| crystal | symmetry | case | theory | remark | result |
|---|---|---|---|---|---|
| wurtz-stannite Cu2CdSiS4 | - | - | r2SCAN's bands fitted to HSE06's (with spin-orbit coupling) | - | band-gap energy of the bands employed, from HSE06 with spin-orbit coupling (SOC) 2.34 eV |
| BaIr3Zn2 | P6/mmm | - | DFT (r2SCAN) | - | calculated bandgap 0.00 eV |
| MnTa2F12 | P-1 | sheet, 1 layer | rVV10 | - | cleaving energy 0.26 J m-2 |
| Pnma SnS(100) on P4mm PbTiO3(210) | - | - | r2SCAN+rVV10 | - | separation work 0.641 J m-2; shortest distance across the interface 2.65 Å; interfacial dipole energy -0.345 eV |
| 2D heterostructure MoSSe/MoSi2N4 | - | - | r2SCAN+rVV10 with HSE06 band edges | this method failed a lab check: barrier for holes | Ev(MoSi2N4) - Ev(MoSSe) -0.427 eV |
| ordered Hf0.75Ti0.25O2 | I-42m | native O interstitial (O_i) | r2SCAN with HSE06 band edges | - | charge-state transition level (2-/0) referenced to the VBM 2.39 eV; charge-state transition level (2-/0) under the CBM 2.77 eV |
| Ca2Pd6Sb | C2/m | - | DFT (r2SCAN) | - | ħω_p 4.03 eV; root-mean-square Fermi velocity 5.20 ×10⁵ m/s; ρ·λ 16.9 ×10⁻¹⁶ Ω m²; smallest principal plasma frequency 3.56 eV; max. plasma freq. 4.63 eV; resistivity × MFP along the best axis 13.3 ×10⁻¹⁶ Ω m² |
| I4_1/a BaWO4(001)/Pbca ZnSb(100) | - | - | r2SCAN+rVV10 | - | separation work 0.25 J m-2; shortest distance across the interface 2.12 Å; interfacial dipole energy -0.86 eV |
| BaGdFe2O5(201) slab | Pmma | top layer a half-occupied layer of Ba, then 2 O, from the bulk band edges | r2SCAN+U | - | surface ionization potential (IP) 2.97 eV |
| Cs2KVOF5 | I4mm | - | r2SCAN+U | - | mh (∥ ab) 35 mₑ |
| SnRuIrO6 | P4_2nm | Mössbauer hyperfine parameters of 119Sn | DFT (r2SCAN) | - | isomeric shift of Sn referred to CaSnO3 or SnO2 0.32 mm/s; tin quadrupole splitting Δ -0.75 mm/s; electric field gradient Vzz at Sn 9.10 ×10²¹ V/m²; asymmetry parameter of the electric field gradient at Sn 0.02 |
| La4Sn2P | C2/m | - | DFT (r2SCAN) | - | ħω_p 2.12 eV; root-mean-square Fermi velocity 2.91 ×10⁵ m/s; ρ·λ 34.6 ×10⁻¹⁶ Ω m²; smallest principal plasma frequency 1.52 eV; max. plasma freq. 2.52 eV; resistivity × MFP along the best axis 27.1 ×10⁻¹⁶ Ω m² |